First-principles data

EAM (force field) gives monoclinic PtCu₂Al₂ (space group Cm) a conventional cell volume (Z = 2) of 138.0 Å³.
PET-OMat-S (machine-learned potential) gives D022 TaAl₃ a conventional cell volume of 128.0 Å³ and a number of atoms in the cell of 8.
DFT-r2SCAN gives monoclinic ordered Fr₂Sb₀.₅As₂.₅ (space group Cm) a conventional cell volume (20 atoms) of 883.6 Å³ and a volume per atom of 44.18 Å³.
optB86b-vdW gives triclinic LiAgHgSiSe₃Te (space group P1) a conventional cell volume (Z = 1) of 209.9 Å³.
r2SCAN+rVV10 gives TlBiTe2 (space group R-3m) a conventional cell volume (hexagonal axes) of 416.3 Å³ and a number of atoms in the cell of 12.
DFT-r2SCAN predicts that monoclinic PdAgAu (space group C2/m) has a conventional cell volume of 198.1 Å³, a number of formula units Z of 4 and a volume per atom of 16.51 Å³.
DFT-r2SCAN predicts that tetragonal In₂GaP₂Sb (space group I-4m2) has a conventional cell volume of 319.2 Å³ and a number of atoms in the cell of 12.
rMS-RPBEl gives cubic AgAu₄Sn (space group F-43m) a conventional cell volume (Z = 4) of 465.2 Å³.